Computed values

Within r2SCAN meta-GGA, Ca5AgZn2 (I4/mcm) (remark: metallic, and in good metals electrons carry most of the heat) is found to have a Pugh's ratio B/G of 2.50, a longitudinal wave speed c<sub>L</sub> of 3.87 km/s, a shear sound velocity of 1.97 km/s, a mean sound speed of 2.21 km/s, a Debye temperature of 213 K and a κ<sub>min</sub> of 0.46 W/(m·K).